DFT results

r²SCAN run on NbRhPtCu [I-4m2] finished: Cu-site V_zz = -2.92 ×10²¹ V/m², EFG asymmetry parameter η at the Cu site = 0.00, absolute value of the nuclear quadrupole coupling constant of copper = 15.5 MHz, highest nuclear quadrupole resonance frequency of copper = 7.76 MHz
r²SCAN run on Ga2Ag7 [P-31m, no. 162] finished: Ga-site V_zz = -2.16 ×10²¹ V/m², EFG asymmetry parameter η at the Ga site = 0.00, absolute value of the nuclear quadrupole coupling constant of gallium = 8.93 MHz, highest nuclear quadrupole resonance frequency of gallium = 4.47 MHz
r²SCAN run on PdMg4La [Pmma, no. 51] finished: La-site V_zz = 3.99 ×10²¹ V/m², EFG asymmetry parameter η at the La site = 0.80, absolute value of the nuclear quadrupole coupling constant of lanthanum = 19.9 MHz, highest nuclear quadrupole resonance frequency of lanthanum = 3.97 MHz, Pd-site V_zz = 5.85 ×10²¹ V/m², EFG asymmetry parameter η at the Pd site = 0.76
r2SCAN+U run on IrPuCsO6 [C2/m, no. 12] finished: Cs-site V_zz = -0.39 ×10²¹ V/m², absolute value of the nuclear quadrupole coupling constant of cesium = 0.032 MHz, highest nuclear quadrupole resonance frequency of cesium = 0.007 MHz
r²SCAN run on CuNbTi2 [P4/mmm, no. 123] finished: Ti-site V_zz = 2.52 ×10²¹ V/m², EFG asymmetry parameter η at the Ti site = 0.00, absolute value of the nuclear quadrupole coupling constant of titanium = 15.0 MHz, highest nuclear quadrupole resonance frequency of titanium = 3.22 MHz, Nb-site V_zz = 6.04 ×10²¹ V/m², EFG asymmetry parameter η at the Nb site = 0.00
r2SCAN+rVV10 run on C7H5ClN4O [P21/c, no. 14] finished: O-site V_zz = 23.8 ×10²¹ V/m², EFG asymmetry parameter η at the O site = 0.50, absolute value of the nuclear quadrupole coupling constant of oxygen = 14.7 MHz, highest nuclear quadrupole resonance frequency of oxygen = 4.23 MHz, Cl-site V_zz = 40.0 ×10²¹ V/m², EFG asymmetry parameter η at the Cl site = 0.09
r2SCAN+rVV10 run on C17H19N [P-1] finished: N-site V_zz = -10.4 ×10²¹ V/m², EFG asymmetry parameter η at the N site = 0.14, absolute value of the nuclear quadrupole coupling constant of nitrogen = 5.13 MHz, highest nuclear quadrupole resonance frequency of nitrogen = 4.02 MHz
r2SCAN+U run on Sr3CeFe2O9 [P-3m1] finished: Fe-site V_zz = 0.52 ×10²¹ V/m², EFG asymmetry parameter η at the Fe site = 0.00
r²SCAN run on AlAu6Mn2 [P42/mnm, no. 136] finished: Mn-site V_zz = 0.44 ×10²¹ V/m², absolute value of the nuclear quadrupole coupling constant of manganese = 3.52 MHz, highest nuclear quadrupole resonance frequency of manganese = 1.03 MHz, Al-site V_zz = -0.77 ×10²¹ V/m², EFG asymmetry parameter η at the Al site = 0.79
r2SCAN+rVV10 run on NbFeSe3 [P21/m, no. 11] finished: Fe-site V_zz = -7.75 ×10²¹ V/m², EFG asymmetry parameter η at the Fe site = 0.21, Nb-site V_zz = -2.49 ×10²¹ V/m², EFG asymmetry parameter η at the Nb site = 0.33, absolute value of the nuclear quadrupole coupling constant of niobium = 19.3 MHz, highest nuclear quadrupole resonance frequency of niobium = 3.19 MHz
r²SCAN run on Al4Fe5Si [P4/mmm, no. 123] finished: Si-site V_zz = -1.01 ×10²¹ V/m², EFG asymmetry parameter η at the Si site = 0.00
r²SCAN run on YTiO3Br [C2/m] finished: Y-site V_zz = -11.4 ×10²¹ V/m², EFG asymmetry parameter η at the Y site = 0.28, Ti-site V_zz = 3.86 ×10²¹ V/m², EFG asymmetry parameter η at the Ti site = 0.78, absolute value of the nuclear quadrupole coupling constant of titanium = 23.1 MHz, highest nuclear quadrupole resonance frequency of titanium = 4.63 MHz